Compound  Space group  Theory  Remark  Mean altermagnetic spin-splitting energy calculated with the HSE06 hybrid functional [eV]
Cu2 Ni1 O2  C2/c  a test of r2SCAN+U's magnetic order (no splitting calculated)  not an altermagnet  0.000